At the PBEsol level, Be2Ga2Al4O11 (C2/c) shows a M_tot of 0.00 μB per formula unit.